Simulation summary

crystal & symmetry & system & method & remark & magnetic moment per atom [μ_B/atom] \\
\hline
rhombohedral Ta₃As₂Te₂ & R3̄m, #166 & - & r²SCAN+rVV10 & - & 0.00 \\
orthorhombic KNbO₃ & Pnma, #62 & - & DFT (r2SCAN) & - & 0.00 \\
rhombohedral La₂NbReN₆ & R3, #146 & - & DFT (r2SCAN) & - & 0.00 \\
Fe2NiP & I-4 & - & DFT (PBE) & - & 0.94 \\
monoclinic Cs₂AgAuCl₆ & C2/m, #12 & - & r²SCAN+rVV10 & - & 0.00 \\
orthorhombic LiNiTaO₄ & Imma, #74 & - & r²SCAN+U & - & 0.00 \\
CsPt2Ga & I-42d & - & DFT (PBE) & - & 0.00 \\
cubic Zr₃CdN & Pm3̄m, #221 & - & r²SCAN+rVV10 & - & 0.00 \\
Pt3Hg2Zn & P4/mmm & - & DFT (r2SCAN) & - & 0.00 \\
tetragonal HoCoIn₅ & P4/mmm, #123 & - & DFT (r2SCAN) & 4f moments left out & 0.00 \\
monoclinic ScCI & C2/m, #12 & - & r²SCAN+rVV10 & - & 0.00 \\
L12 Pt3Ge & Pm-3m & - & DFT (r2SCAN) & - & 0.00 \\
hexagonal KSnP & P6₃mc, #186 & - & r²SCAN+rVV10 & - & 0.00 \\
Ca4CdO5 & I4/m & - & DFT (r2SCAN) & - & 0.00 \\
SrIrN & P4/mmm & - & r²SCAN+rVV10 & - & 0.00 \\
Ba2CdZnS4 & Cm & - & r²SCAN+rVV10 & - & 0.00 \\
cubic Cs₂CaGeBr₆ & Fm3̄m, #225 & - & r²SCAN+rVV10 & - & 0.00 \\
tetragonal Os₂AgAu₂Al₃ & P4mm, #99 & - & DFT (r2SCAN) & - & 0.00 \\
hexagonal NiSe & P6₃/mmc, #194 & using the NiS cell parameters & TPSS & - & 0.00 \\
monoclinic Rb₂Ti₂O₅ & C2/m, #12 & - & DFT (r2SCAN) & - & 0.00 \\
BiGeTe & P4/nmm & - & DFT (r2SCAN) & - & 0.00 \\
hexagonal Lu₃AuAl₅ & P6̄2m, #189 & - & DFT (r2SCAN) & - & 0.00 \\
orthorhombic Cs₂HgNi₂S₄ & Fmmm, #69 & - & DFT (r2SCAN) & - & 0.00 \\
hexagonal LaAuSb & P6̄m2, #187 & - & r²SCAN+rVV10 & - & 0.00 \\
orthorhombic LuFeC₂ & Amm2, #38 & - & DFT (r2SCAN) & - & 0.42 \\
TlCuAuO4 & C2/c & - & DFT (r2SCAN) & - & 0.00 \\
Co2P & Pnma & - & DFT (r2SCAN) & - & 0.00 \\
Cs2KSrF5 & I4mm & - & DFT (r2SCAN) & - & 0.00 \\
trigonal BaMgZnN₂ & P3̄m1, #164 & - & DFT (r2SCAN) & - & 0.00 \\
orthorhombic Cs₂TiP₂ & Ibam, #72 & - & DFT (r2SCAN) & - & 0.00 \\
tetragonal Ti₂NbW₃O₇ & P4mm, #99 & - & DFT (r2SCAN) & the magnetic order is undecided & 0.04 \\
trigonal Bi₂Sn₂PoTe₄ & P3̄m1, #164 & - & optB86b-vdW & - & 0.00 \\